Computed values

Pb$_{4}$H$_{6}$Cl$_{10}$Si$_{4}$ (P$\bar{1}$, #2) by r2SCAN+D3(BJ) => unit cell volume (Z = 1) 615.6 Å³